DFT results

[r2SCAN meta-GGA] Rb4MgCdPb2 [C2/m]: vibrational entropy (50 K) = 128.0 J/(mol K), vibrational entropy (100 K) = 241.6 J/(mol K), vibrational entropy (200 K) = 371.2 J/(mol K), vibrational entropy (298 K) = 449.6 J/(mol K), vibrational entropy (600 K) = 588.0 J/(mol K), vibrational entropy (1000 K) = 689.6 J/(mol K)
[PBEsol+DMFT] V2NAs [P63/mmc]: electronic heat capacity coefficient γ = 11.872 mJ/(mol K²)
[PBEsol+DMFT] hexagonal Zr3Ti3GeSi2 [P-62m, hexagonal]: electronic heat capacity coefficient γ = 14.859 mJ/(mol K²)
[r2SCAN meta-GGA] ScTiFeSi2 [C2/m]: energy above hull = 93 meV/atom, cohesive energy = 5.19 eV/atom, states at Fermi level = 0.66 per eV per atom, unenhanced Sommerfeld coefficient = 7.75 mJ/(mol K²), density = 4.51 g/cm³
[r2SCAN meta-GGA] tetragonal Ca5ZnGa4 [P4/mmm, tetragonal]: energy above hull = 60 meV/atom, cohesive energy = 2.76 eV/atom, states at Fermi level = 0.46 per eV per atom, unenhanced Sommerfeld coefficient = 10.9 mJ/(mol K²), density = 3.72 g/cm³
[PBEsol+DMFT] NbW7 [P4/mmm], +1.2% uniaxial strain along [110]: electronic heat capacity coefficient γ = 7.208 mJ/(mol K²)
[PBEsol+DMFT] cubic ErZrCo2 [Fm-3m, cubic], under biaxial strain of +3% in the (110) plane: electronic heat capacity coefficient γ = 16.488 mJ/(mol K²)
[r2SCAN meta-GGA] orthorhombic Tb2Pt7In16 [Cmmm, orthorhombic] (remark: 4f levels left out): energy above hull = 12 meV/atom, states at Fermi level = 0.40 per eV per atom, unenhanced Sommerfeld coefficient = 23.8 mJ/(mol K²), density = 10.76 g/cm³, formation energy with spin-orbit coupling = -0.643 eV/atom
[PBEsol+DMFT] monoclinic Hf2ZrVSe8 [C2/m, monoclinic]: electronic heat capacity coefficient γ = 29.98 mJ/(mol K²)
[r2SCAN meta-GGA] triclinic Cu3AuS2 [P1, triclinic]: vibrational entropy (50 K) = 43.8 J/(mol K), vibrational entropy (100 K) = 97.8 J/(mol K), vibrational entropy (200 K) = 175.8 J/(mol K), vibrational entropy (298 K) = 229.2 J/(mol K), vibrational entropy (600 K) = 329.4 J/(mol K), vibrational entropy (1000 K) = 405.0 J/(mol K)
[PBEsol+DMFT] cubic Co4CuSe8 [F-43m, cubic], (001) surface plane, 4.9 Å thick layer: electronic heat capacity coefficient γ = 45.55 mJ/(mol K²)
[r2SCAN meta-GGA] MgVRu2 [P4/mmm]: energy above hull = 27 meV/atom, cohesive energy = 5.02 eV/atom, states at Fermi level = 0.62 per eV per atom, unenhanced Sommerfeld coefficient = 5.84 mJ/(mol K²), density = 8.18 g/cm³
[r2SCAN meta-GGA] Mg4Ir2InSi [P-6m2]: energy above hull = 98 meV/atom, cohesive energy = 3.93 eV/atom, states at Fermi level = 0.59 per eV per atom, unenhanced Sommerfeld coefficient = 11.20 mJ/(mol K²), density = 7.20 g/cm³, formation energy with spin-orbit coupling = -0.406 eV/atom
[PBEsol+DMFT] YZrNb2Ge2 [P4mm]: electronic heat capacity coefficient γ = 9.912 mJ/(mol K²)
[PET-OMAD-S (machine-learned potential)] orthorhombic gallium vanadate (GaVO4) [Cmcm, orthorhombic]: lowest optical phonon at the zone centre (negative if imaginary) = 143.5 cm⁻¹, mean linear thermal expansion coefficient at 300 K = 10.57 10⁻⁶/K, mean Grüneisen parameter at 300 K = 1.129, heat capacity at constant pressure at 300 K = 110.22 J/(mol K), entropy at 298.15 K = 103.14 J/(mol K)
[r2SCAN meta-GGA] rhombohedral Ce2Ni3Os [R-3m, rhombohedral]: energy above hull = 3 meV/atom, cohesive energy = 5.33 eV/atom, states at Fermi level = 1.09 per eV per atom, unenhanced Sommerfeld coefficient = 15.42 mJ/(mol K²), density = 11.36 g/cm³, formation energy with spin-orbit coupling = -0.324 eV/atom
[PBEsol+DMFT] cubic Ni3Rh [Pm-3m, cubic]: electronic heat capacity coefficient γ = 30.624 mJ/(mol K²)
[r2SCAN meta-GGA] monoclinic Y2ScHfN4 [P2/m, monoclinic]: energy above hull = 20 meV/atom, cohesive energy = 6.75 eV/atom, states at Fermi level = 0.14 per eV per atom, unenhanced Sommerfeld coefficient = 2.72 mJ/(mol K²), density = 7.36 g/cm³, formation energy with spin-orbit coupling = -2.028 eV/atom
[PBEsol+DMFT] tetragonal Al5WCo4 [P4/mmm, tetragonal]: electronic heat capacity coefficient γ = 20.35 mJ/(mol K²)
[PBEsol+DMFT] tetragonal Sc3Ti3W2Zn4 [I4/mmm, tetragonal]: electronic heat capacity coefficient γ = 36.41 mJ/(mol K²)
[PBEsol+DMFT] LaYFe2CGe2 [Cm]: electronic heat capacity coefficient γ = 9.765 mJ/(mol K²)
[r2SCAN+rVV10] rhombohedral SrMgSe2 [R-3m, rhombohedral]: vibrational entropy (50 K) = 15.2 J/(mol K), vibrational entropy (100 K) = 52.0 J/(mol K), vibrational entropy (200 K) = 109.2 J/(mol K), vibrational entropy (298 K) = 146.8 J/(mol K), vibrational entropy (600 K) = 214.8 J/(mol K), vibrational entropy (1000 K) = 265.6 J/(mol K)
[PBEsol+DMFT] orthorhombic NiPd4In [Cmmm, orthorhombic]: electronic heat capacity coefficient γ = 29.460 mJ/(mol K²)
[r2SCAN meta-GGA] hexagonal SrZr3N4 [P63/mmc, hexagonal]: energy above hull = 7 meV/atom, cohesive energy = 6.51 eV/atom, states at Fermi level = 0.21 per eV per atom, unenhanced Sommerfeld coefficient = 4.00 mJ/(mol K²), density = 6.57 g/cm³
[r2SCAN+rVV10] 53.5Al2O3-21.9La2O3-24.6ZrO2 glass (mol%) (remark: a learned potential made the glass): vibrational entropy at 300 K = 2.10 k_B per atom, zero-point energy = 77.3 meV/atom
[PET-OMAD-S (machine-learned potential)] orthorhombic CuAl [Pmma, orthorhombic]: mean linear thermal expansion coefficient at 300 K = 21.70 10⁻⁶/K, mean Grüneisen parameter at 300 K = 2.579, heat capacity at constant pressure at 300 K = 48.14 J/(mol K), entropy at 298.15 K = 59.72 J/(mol K) [experiment: CuAl (C2/m): linear thermal expansion coefficient = 11.9 10⁻⁶/K, heat capacity = 48.2 J/(mol K) (298 K)]
[r2SCAN meta-GGA] La7Rh5 [C2/m]: energy above hull = 20 meV/atom, cohesive energy = 5.26 eV/atom, states at Fermi level = 0.62 per eV per atom, unenhanced Sommerfeld coefficient = 17.5 mJ/(mol K²), density = 7.43 g/cm³
[r2SCAN meta-GGA] PdPb2: volume change on forming from the elements = -8.22 %, heat of formation = -64.2 kJ/mol, energy above competing phases = -17.7 kJ/mol, Young's modulus = 54.2 GPa, bulk modulus = 74 GPa, shear modulus = 20 GPa
[r2SCAN meta-GGA] monoclinic Ni5Pt6 [P2/m, monoclinic]: energy above hull = 82 meV/atom, cohesive energy = 5.26 eV/atom, states at Fermi level = 0.89 per eV per atom, unenhanced Sommerfeld coefficient = 23.0 mJ/(mol K²), density = 15.82 g/cm³, formation energy with spin-orbit coupling = -0.036 eV/atom
[PBEsol+DMFT] hexagonal La3IrNi2Zn3 [P-62m, hexagonal], (10-10) surface plane, 6.2 Å thick layer: electronic heat capacity coefficient γ = 15.615 mJ/(mol K²)
[r2SCAN meta-GGA] monoclinic LiBa2Fe2N3 [C2/c, monoclinic]: vibrational entropy (50 K) = 21.6 J/(mol K), vibrational entropy (100 K) = 65.6 J/(mol K), vibrational entropy (200 K) = 144.8 J/(mol K), vibrational entropy (298 K) = 205.6 J/(mol K), vibrational entropy (600 K) = 330.4 J/(mol K), vibrational entropy (1000 K) = 428.8 J/(mol K)
[PBEsol+DMFT] tetragonal Sr2Rh4NiP3 [P-4m2, tetragonal], under biaxial strain of +1% in the (100) plane: electronic heat capacity coefficient γ = 26.11 mJ/(mol K²)